Computed values

trigonal Cd5Hg3S7Se (space group P3m1) was studied in DFT-r2SCAN, where its unit cell volume equals 418.3 Å³ and its number of atoms in the cell equals 16.
tetragonal BaGa3La2 (space group P4/mmm) was studied in r2SCAN+SOC, where its unit cell volume equals 174.1 Å³ and its number of atoms in the cell equals 6.
Within DFT-HSE06, ZrVB4 (space group Immm) is found to have a unit cell volume (12 atoms) of 107.7 Å³.
Within DFT-PBEsol, Mg2Zn3S4Se (space group I-4m2) is found to have a unit cell volume of 422.0 Å³ and a number of formula units Z of 2.
Li5Sc4TaIr4HgSn5 (space group I-4) was studied in DFT-r2SCAN, where its unit cell volume equals 679.6 Å³, its number of formula units Z equals 2 and its volume per atom equals 16.99 Å³.
Within SCAN, trigonal BaHfO8V2 (space group P-3m1) is found to have a unit cell volume (12 atoms) of 197.3 Å³ and a volume per atom of 16.44 Å³.
Within r2SCAN+rVV10, monoclinic C2N4Zr (space group C2/c) is found to have a unit cell volume of 422.8 Å³ and a number of formula units Z of 4.
Mg3NBi (space group Pm-3m) was studied in DFT-PBEsol, where its unit cell volume (Z = 1) equals 84.62 Å³ and its volume per atom equals 16.92 Å³.
tetragonal Co2MgNb (space group P4/mmm) was studied in SevenNet-l3i5 (machine-learned potential), where its unit cell volume (Z = 1) equals 58.02 Å³.
Within PBEsol+D3(BJ), trigonal CGe (space group P3m1) is found to have a unit cell volume of 238.4 Å³ and a number of formula units Z of 10.
orthorhombic Cu5Pd3 (space group Cmmm) was studied in DFT-PBEsol, where its unit cell volume equals 202.2 Å³ and its number of formula units Z equals 2.
tetragonal CdMg2O4Zn (space group I-4) was studied in SCAN+rVV10, where its unit cell volume equals 202.9 Å³ and its number of atoms in the cell equals 16.
Within PET-OMat-S (machine-learned potential), trigonal C2NRuTi2 (space group P-3m1) is found to have a unit cell volume of 59.49 Å³ and a number of atoms in the cell of 6.
tetragonal Sb2Sc3Zr (space group P-4m2) was studied in DFT-r2SCAN, where its unit cell volume equals 139.6 Å³ and its number of formula units Z equals 1.
Within DFT-r2SCAN, tetragonal Cu4LuYZr6 (space group I4mm) is found to have a unit cell volume (Z = 2) of 484.3 Å³ and a volume per atom of 20.18 Å³.
Within BLYP, orthorhombic BaEu2O5Zn (space group Pnma) is found to have a unit cell volume (Z = 4) of 556.9 Å³ and a volume per atom of 15.47 Å³.